Simulation summary

r²SCAN predicts that WRuB₄ in #187 has a total spin moment of 0.00 μB/formula unit.
GGA-PBE predicts that CeTc2 in Fd-3m has a total spin moment of 0.00 μB/formula unit.
r²SCAN gives NaScP₂Se₆ in #163 a total spin moment of 0.00 μB/formula unit.
r2SCAN+U predicts that BaSr₁₁Co₆Si₁₂O₄₂ in #1 has a total spin moment of 0.00 μB/formula unit.
LAK gives A15 V₃Ge in #223 (remark: in its own antiferromagnetic order) a total spin moment of 0.00 μB/formula unit.
r²SCAN predicts that NaBa3Ru2O9 in P63/mmc has a total spin moment of 0.00 μB/formula unit.
r²SCAN gives VNi₄Ge in #12 a total spin moment of 0.00 μB/formula unit.
r2SCAN+U gives iron vanadate in #62 a total spin moment of 0.00 μB/formula unit.
r²SCAN predicts that NbFeGa in #63 (remark: the magnetic order is undecided) has a total spin moment of 0.00 μB/formula unit.
r²SCAN predicts that spinel-type beryllium phosphorus nitride has a total spin moment of 0.00 μB/formula unit.
TM gives ZrNb3CrN5 in Imm2 (remark: another spin order may be lower) a total spin moment of 1.48 μB/formula unit.
GGA-PBE predicts that cobalt aluminide in #164 (remark: another spin order may be lower) has a total spin moment of 1.44 μB/formula unit.